Q: What does r2SCAN+U give for trigonal CsCeMo2O8 (space group P-3m1, #164)?
A: The unit cell volume is 270.8 Å³ and the number of formula units Z is 1.

Q: What does revTPSS give for cubic ordered InAs0.75P0.25 (space group P-43m, #215)?
A: The unit cell volume is 224.0 Å³ and the number of atoms in the cell is 8.

Task: estimate the r2SCAN+U result for CaNi2O4 (space group Cmcm).
Answer: unit cell volume (28 atoms) 278.6 Å³ and volume per atom 9.950 Å³

Q: What does r²SCAN give for Ir2Al3 (space group Immm)?
A: The unit cell volume (10 atoms) is 138.5 Å³.

Task: estimate the PBEsol result for orthorhombic ReFeNi2 (space group Pmmm, #47) (remark: not the ground state).
Answer: unit cell volume 46.25 Å³, number of atoms in the cell 4 and volume per atom 11.56 Å³

Q: What does r²SCAN give for tetragonal DyCoSi3 (space group I4mm, #107)?
A: The unit cell volume is 153.9 Å³ and the number of formula units Z is 2.

Q: What does PBEsol give for orthorhombic Cs2PdTe2 (space group Immm, #71)?
A: The unit cell volume (10 atoms) is 370.5 Å³ and the volume per atom is 37.05 Å³.

Task: estimate the LDA result for trigonal RbPbIrH6 (space group P3m1, #156).
Answer: unit cell volume 117.6 Å³ and number of formula units Z 1

Q: What does r2SCAN+rVV10 give for LiBaBi (space group P-62m)?
A: The unit cell volume is 301.4 Å³ and the number of formula units Z is 3.

Task: estimate the r2SCAN+rVV10 result for monoclinic Ag2In2SiSe6 (space group Cc, #9).
Answer: unit cell volume 1131 Å³ and number of formula units Z 4

Q: What does PBEsol give for monoclinic Pb3SSe2 (space group C2/m, #12)?
A: The unit cell volume is 329.6 Å³ and the number of atoms in the cell is 12.

Q: What does HSE06 give for trigonal Ga3NAs2 (space group P3m1, #156)?
A: The unit cell volume (6 atoms) is 113.2 Å³ and the volume per atom is 18.87 Å³.